According to r2SCAN with HSE06 band edges, a Li-for-Mg substitution (LiMg) in Ga1 Mg2 N4 P1 (space group Pmn2_1, No. 31) (remark: further charges may be stable) has a unpaired electrons (charge 0) of 1 and a unpaired electrons (charge -1) of 0.00. At the r2SCAN with HSE06 band edges level, a S self-interstitial (S_i) in Hf1 Li1 Rb1 S3 (space group Cmcm, No. 63) shows a unpaired electrons (charge +2) of 0.00, a unpaired electrons (charge +1) of 1, a unpaired electrons (charge 0) of 0.00, a unpaired electrons (charge -1) of 1 and a unpaired electrons (charge -2) of 0.00. According to r2SCAN with HSE06 band edges, a W-for-Nb substitution (WNb) in barium aluminum niobate (space group Fm-3m, No. 225) (remark: further charges may be stable) has a unpaired electrons (charge +1) of 0.00, a unpaired electrons (charge 0) of 1, a unpaired electrons (charge -1) of 2 and a unpaired electrons (charge -2) of 3. According to r2SCAN+rVV10 with HSE06 band edges, the Br vacancy (VBr) in C12H18Br4 (space group Cc, No. 9) (on the 4a site, fractional coordinates 0.36, 0.02, 0.31) has a unpaired electrons (charge +1) of 0.00, a unpaired electrons (charge 0) of 1 and a unpaired electrons (charge -1) of 0.00. According to r2SCAN with HSE06 band edges, Br on O's site in Y3O4Br (space group Cmcm) (site 4c at 0 0.57 0.25) (remark: further charges may be stable) has a unpaired electrons (charge +1) of 0.00, a unpaired electrons (charge 0) of 1 and a unpaired electrons (charge -1) of 0.00. According to r2SCAN with HSE06 band edges, a Na-for-Cs substitution (NaCs) in beta-Cs2I4O11 (site multiplicity 4, Wyckoff letter e, coordinates 0.12 0.25 0.06) has a unpaired electrons (charge +4) of 2, a unpaired electrons (charge 0) of 0.00 and a unpaired electrons (charge -2) of 0.00. At the r2SCAN with HSE06 band edges level, interstitial P in K2LiAlP2 (space group Ibam) shows a unpaired electrons (charge +2) of 1, a unpaired electrons (charge +1) of 0.00, a unpaired electrons (charge 0) of 1 and a unpaired electrons (charge -1) of 0.00. At the r2SCAN with HSE06 band edges level, an O-for-Sb substitution (OSb) in half-Heusler titanium cobalt antimonide (space group F-43m, No. 216) shows a unpaired electrons (charge -1) of 0.00, a unpaired electrons (charge -2) of 1 and a unpaired electrons (charge -3) of 0.00. At the r2SCAN+rVV10 with HSE06 band edges level, a vanadium-for-Ga substitution in Ba2 Ga1 Ge1 N1 (space group P2_1/m, No. 11) (remark: further charges may be stable) shows a unpaired electrons (charge +1) of 1. According to r2SCAN with HSE06 band edges, N on O's site in rhombohedral Ca3SiO5 (space group R3m) (site 9b at 0.12 0.88 0.46) (remark: The perfect crystal gains by a distortion that a defect or a carrier set off in another calculation, so it is probably unstable at 0 K, and these numbers are for the undistorted form) has a unpaired electrons (charge +2) of 1, a unpaired electrons (charge +1) of 0.00, a unpaired electrons (charge 0) of 1 and a unpaired electrons (charge -1) of 0.00. According to r2SCAN with HSE06 band edges, an O self-interstitial (O_i) in Mg2 O8 Pt3 (space group C2/m, No. 12) (remark: further charges may be stable) has a unpaired electrons (charge 0) of 0.00 and a unpaired electrons (charge -1) of 1. According to r2SCAN with HSE06 band edges, the Mg vacancy (VMg) in olivine-type Mg2GeS4 (4c (0.23, 0.25, 0.5)) (remark: further charges may be stable) has a unpaired electrons (charge +2) of 0.00, a unpaired electrons (charge 0) of 0.00, a unpaired electrons (charge -1) of 1 and a unpaired electrons (charge -2) of 0.00. At the r2SCAN+rVV10 with HSE06 band edges level, an In self-interstitial (In_i) in As4 Ca3 In2 (space group Pnnm, No. 58) shows a unpaired electrons (charge +3) of 0.00, a unpaired electrons (charge +2) of 1 and a unpaired electrons (charge +1) of 0.00. At the r2SCAN with HSE06 band edges level, a N-for-O substitution (NO) in high-temperature monoclinic bismuth orthophosphate (site multiplicity 2, Wyckoff letter e, coordinates 0.76 0.25 0.32) shows a unpaired electrons (charge +1) of 2, a unpaired electrons (charge 0) of 1 and a unpaired electrons (charge -1) of 0.00. According to r2SCAN+rVV10 with HSE06 band edges, the Al vacancy (VAl) in magnesium thioaluminate (space group R-3m, No. 166) (remark: further charges may be stable) has a unpaired electrons (charge +1) of 0.00, a unpaired electrons (charge 0) of 1, a unpaired electrons (charge -1) of 0.00 and a unpaired electrons (charge -3) of 0.00. According to r2SCAN with HSE06 band edges, a Mg-for-Y substitution (MgY) in double perovskite Sr2YSbO6 has a unpaired electrons (charge +2) of 1, a unpaired electrons (charge +1) of 0.00, a unpaired electrons (charge 0) of 1 and a unpaired electrons (charge -1) of 0.00.